Computed values

## Co$_2$Ir (space group C2/m)
r2SCAN results
spontaneous magnetization: 1.42 T
spin polarisation at the Fermi level: -52 %

## HfTiSe4 (space group Imma), (110) surface, 7.7 Å film
r2SCAN results
mean nearest-neighbor separation: 2.516 Å
z$_{max}$ − z$_{min}$ of the slab's atomic positions: 5.785 Å
smallest interatomic separation: 2.426 Å

## Ba$_2$ScAsO$_6$ (space group Fm$\bar{3}$m), evaluated at temperature T = 300 K
r2SCAN results
3rd-order/2nd-order force ratio in percent for thermal displacements with classical statistics: 13
percentage contribution of four-phonon processes to the scattering of heat-carrying phonons: 4
percentage contribution of tunneling to thermal conductivity: 3

## SrScS$_2$Cl (space group C2/m)
PET-MAD-S 1.6 (machine-learned potential) results
lowest ω$_{opt}$(Γ) (< 0 if imaginary): -44.45 cm⁻¹

## Zr$_4$Nb$_2$In$_3$C$_3$ (space group C2/c)
r2SCAN results
average Bader volume of Zr: 14.2 Å3
average Bader volume of Nb: 15.4 Å3
average Bader volume of In: 26.8 Å3
average Bader volume of C: 13.6 Å3

## Mg$_2$AuRh (space group P4/mmm)
r²SCAN+rVV10 results
D(E) averaged from about 0.2 eV below to about 0.2 eV above E$_F$: 0.257 states/eV per atom

## LiAgMnCl6 (space group P-31c)
r²SCAN+U shifted to the HSE06 gap results
computed blueshift of the absorption onset from the bandgap: 0.06 eV
absorption threshold for vertical transitions at α = 10 μm⁻¹: 1.12 eV
linear absorption coefficient (direct transitions, 589 nm): 19 per μm
ideal solar cell efficiency for a 0.5 μm thick absorber with direct absorption only: 28.8 %

## HfPdAl$_2$ (space group P4/mmm)
N12 results
E$_{form}$: -0.57 eV per atom

## InAs$_{0.3125}$P$_{0.6875}$/In$_{0.375}$Ga$_{0.625}$As heterostructure on InP(001)
HSE06+SOC results
conduction-band offset (In$_{0.375}$Ga$_{0.625}$As minus InAs$_{0.3125}$P$_{0.6875}$): -0.148 eV
valence-band offset (InAs$_{0.3125}$P$_{0.6875}$ minus In$_{0.375}$Ga$_{0.625}$As): -0.271 eV
computed E$_g$(InAs$_{0.3125}$P$_{0.6875}$): 1.020 eV
computed E$_g$(In$_{0.375}$Ga$_{0.625}$As): 0.602 eV

## BaSnO$_3$(100) with a TlSbTe$_2$(10$\bar{1}$4) overlayer
r²SCAN+rVV10 results
interface separation energy: 0.722 J m⁻²
minimum atom–atom distance between film and substrate: 2.16 Å
interfacial dipole: 0.106 eV

## YPt (space group P6$_3$/mmc)
r2SCAN results
D(E) averaged from about 0.2 eV below to about 0.2 eV above E$_F$: 0.386 states/eV per atom
avg. Fermi velocity v$_F$: 7.030 10⁵ m/s

## K$_2$NaAgF$_4$ (space group P2/m)
r2SCAN results
E$_{form}$: -2.46 eV per atom

## LiCeSn2 (space group Cmcm)
r2SCAN results
E$_{form}$: -0.64 eV per atom

## Na2Sn(OH)6 (space group R-3)
r²SCAN+rVV10 results
computed smallest same-k valence-to-conduction gap with SOC: 4.38 eV

## GaSnTaO6 (space group P2/c)
r²SCAN+rVV10 results
computed minimum direct band gap: 2.26 eV

## NaDyNiWO$_6$ (space group P2$_1$)
r²SCAN+U results
bulk modulus divided by modulus of rigidity: 2.10
longitudinal elastic wave velocity (v$_l$): 5.68 km s⁻¹
S-wave velocity V$_S$: 3.07 km s⁻¹
average sound velocity: 3.42 km s⁻¹
θ$_{Debye}$: 454 K
glass limit of κ$_{lat}$: 1.3 W/m-K